{"formula": "InGa3Al2N6", "sg": "C222", "case": "(001) in-plane biaxial strain of -3%, no out-of-plane cell relaxation", "xc": "HSE06 hybrid DFT", "computed lowest direct bandgap [eV]": 3.401}
{"formula": "Ga2BiSbO8", "sg": "Immm", "xc": "HSE06 hybrid DFT", "computed lowest direct bandgap [eV]": 1.559}